First-principles data

[HSE06+D3] orthorhombic PSF3 (space group Pmn21, no. 31), at 1.5 GPa: average volume per atom = 17.1 Å³/atom
[HSE] (101)-oriented tetragonal YCuOSe surface (space group P4/nmm, no. 129), outermost layer Y, subsurface CuO, from the bulk band edges: surface electron affinity = 1.26 eV
[r²SCAN] monoclinic Na2Si3O7 (space group P21/c, no. 14): elastic stiffness C44 = 26.3 GPa, elastic stiffness C55 = 38.5 GPa, elastic stiffness C66 = 24.8 GPa, elastic stiffness C15 = 1.9 GPa, elastic stiffness C25 = -2.3 GPa, elastic stiffness C35 = -5.0 GPa
[HSE06 with spin–orbit coupling] orthorhombic Ca2PN3 (space group Cmce, no. 64), conduction-band electrons: thermopower S with 1e+18 carriers/cm³ at room temperature = -438 uV/K, thermopower S with 1e+19 carriers/cm³ at room temperature = -246 uV/K, thermopower S with 1e+20 carriers/cm³ at room temperature = -106 uV/K, thermopower S with 1e+21 carriers/cm³ at room temperature = -54 uV/K